Calculated properties

RPBE run on rock-salt SiC in Fm-3m finished: conventional cell volume = 68.19 Å³, number of atoms in the cell = 8
r2SCAN+SOC run on MgInCu in P4/nmm, no. 129 finished: unit cell volume = 113.1 Å³, number of atoms in the cell = 6
r2SCAN+rVV10 run on aluminium selenide (Al2Se3) in P3m1, no. 156 finished: conventional cell volume = 114.8 Å³, number of formula units Z = 1, volume per atom = 22.96 Å³
GGA-PBEsol run on alpha-tantalum hemicarbide finished: volume of the unit cell (Z = 1) = 40.79 Å³, volume per atom = 13.60 Å³
r2SCAN+U run on Mo7O(P2O7)6 in P1, no. 1 finished: unit-cell volume (Z = 1) = 859.9 Å³, volume per atom = 13.87 Å³
r²SCAN run on ordered Zr0.5Ti1.5Ge in Fmm2, no. 42 finished: cell volume V (24 atoms) = 412.9 Å³
BEEF-vdW run on HgCu5 in P4/mmm, no. 123 finished: cell volume = 84.75 Å³, number of atoms in the cell = 6
MACE-MPA-0 (machine-learned potential) run on Zn4VN4 in P-43m, no. 215 finished: cell volume V (Z = 1) = 106.8 Å³, volume per atom = 11.87 Å³
LDA run on B1 zirconium mononitride finished: volume of the unit cell = 91.78 Å³, number of atoms in the cell = 8
SevenNet-0+D3(BJ) (machine-learned potential) run on tetragonal yttrium pyrogermanate finished: unit cell volume = 584.2 Å³, number of atoms in the cell = 44
MS2 run on CaNiGeSi2 in I4mm, no. 107 finished: cell volume V (Z = 2) = 165.2 Å³
r2SCAN+rVV10 run on Co6Mg3Al2Si in Immm, no. 71 finished: volume of the conventional unit cell (Z = 2) = 280.9 Å³